DFT results

We ran DFT-PBEsol on orthorhombic H6 Na1 O6 P1 (P2₁2₁2₁) and found that its conventional cell volume is 532.4 Å³, its number of atoms in the cell is 56 and its volume per atom is 9.507 Å³.

We ran DFT-HSE06 on LiOsF6 (P312) and found that its cell volume is 100.4 Å³ and its number of atoms in the cell is 8.

We ran DFT-r2SCAN on RbNa2P (Fm-3m) and found that its cell volume V (16 atoms) is 393.0 Å³.

When rhombohedral La3 Pt2 (R3̄) is calculated with DFT-PBEsol, the unit-cell volume (hexagonal axes, 45 atoms) is 1201 Å³.

We ran MACE-MPA-0 (machine-learned potential) on rhombohedral Al1 In1 O3 (R3m) and found that its conventional cell volume (hexagonal axes, 15 atoms) is 168.4 Å³.

We ran DFT-r2SCAN on C54 titanium digermanide (Fddd) and found that its volume of the unit cell (24 atoms) is 380.0 Å³.

When cubic Fe4 Ir1 Mo1 (F4̄3m) is calculated with DFT-r2SCAN, the volume of the unit cell (24 atoms) is 301.2 Å³.

We ran DFT-r2SCAN on Ti2PtGa2 (P4/mbm) and found that its conventional cell volume is 157.5 Å³, its number of formula units Z is 2 and its volume per atom is 15.75 Å³.

We ran r2SCAN+rVV10 on Bi31MoAs16S32 (Pm) and found that its cell volume (Z = 1) is 2046 Å³.

When orthorhombic Hf1 O6 Pb2 Ti1 (Pmm2) is calculated with PW91, the unit-cell volume is 138.9 Å³, the number of atoms in the cell is 10 and the volume per atom is 13.89 Å³.

We ran r2SCAN+U on monoclinic Be2 O8 P2 V1 (P2₁/c) and found that its unit cell volume (Z = 4) is 540.8 Å³ and its volume per atom is 10.40 Å³.

When hexagonal MnPtGa (P6₃/mmc) is calculated with DFT-r2SCAN, the cell volume is 90.54 Å³ and the number of formula units Z is 2.

We ran DFT-r2SCAN on rhombohedral Ca5 In2 O6 (R3̄m) and found that its unit cell volume (hexagonal axes) is 600.6 Å³, its number of atoms in the cell is 39 and its volume per atom is 15.40 Å³.

We ran DFT-HSE06 on monoclinic Mg1 Se2 Zn1 (Cm) and found that its cell volume (8 atoms) is 197.7 Å³.

We ran BEEF-vdW on trigonal Al2 Mn1 Pd9 (P3̄m1) and found that its conventional cell volume is 183.8 Å³ and its number of formula units Z is 1.

We ran PET-OMat-S (machine-learned potential) on tetragonal As1 Ga4 N1 P1 Sb1 (I4̄) and found that its conventional cell volume is 327.5 Å³ and its number of formula units Z is 2.

We ran DFT-PBEsol on CrTa2NbN4 (R3m) (remark: doubtful: this method may have relaxed the cell to another structure than the given one) and found that its unit-cell volume (hexagonal axes, Z = 3) is 242.5 Å³.

When monoclinic Ge3 Nb2 Si3 Zr1 (C2) is calculated with SevenNet-l3i5 (machine-learned potential), the unit cell volume (18 atoms) is 290.9 Å³.

We ran DFT (LDA) on cubic As1 Fe1 Si1 (F4̄3m) and found that its unit-cell volume is 162.6 Å³ and its number of atoms in the cell is 12.

When tetragonal Ag2 K1 S4 Sb1 (I4̄2m) is calculated with RPBE, the cell volume is 455.2 Å³, the number of atoms in the cell is 16 and the volume per atom is 28.45 Å³.

When beta-ferric orthophosphate is calculated with r2SCAN+U, the unit-cell volume is 288.9 Å³, the number of formula units Z is 3 and the volume per atom is 16.05 Å³.

When tetragonal O6 Pb1 Ru1 Sr2 (I4/m) is calculated with DFT-PBE, the unit-cell volume (Z = 2) is 289.8 Å³.

When monoclinic Al2 Hf2 O7 (C2/m) is calculated with DFT-PBEsol, the cell volume (22 atoms) is 266.9 Å³.

We ran mBEEF on monoclinic S1 Sc4 Se4 Te1 (C2/m) and found that its cell volume (20 atoms) is 513.4 Å³.

When orthorhombic As1 Ca1 Cd1 P1 Sr1 (Cmc2₁) is calculated with DFT-r2SCAN, the conventional cell volume (20 atoms) is 515.2 Å³.

When HfNbCrN3 (C2/m) is calculated with PET-OMat-S (machine-learned potential) (remark: not the ground state), the conventional cell volume is 255.8 Å³ and the number of formula units Z is 4.

We ran DFT-PBEsol on monoclinic Al3 Ba1 Cu6 Sr2 (C2/m) and found that its unit cell volume (24 atoms) is 507.3 Å³.

We ran DFT-PBEsol on monoclinic Al2 Bi1 In1 P2 (Cm) and found that its unit cell volume (Z = 2) is 303.2 Å³.

We ran DFT-PBE on tetragonal Hf2 O8 Ti1 Zr1 (I4̄2m) and found that its conventional cell volume is 267.6 Å³, its number of atoms in the cell is 24 and its volume per atom is 11.15 Å³.

We ran vdW-DF-C09 on V2ZnN (R-3m) and found that its volume of the conventional unit cell (hexagonal axes, 12 atoms) is 136.2 Å³.

We ran DFT-r2SCAN on orthorhombic C1 O1 Ti4 (Imma) and found that its cell volume is 301.7 Å³, its number of atoms in the cell is 24 and its volume per atom is 12.57 Å³.

When monoclinic Ba1 Cd1 Te2 (P2₁/c) is calculated with DFT-HSE06, the volume of the conventional unit cell is 645.0 Å³, the number of atoms in the cell is 16 and the volume per atom is 40.31 Å³.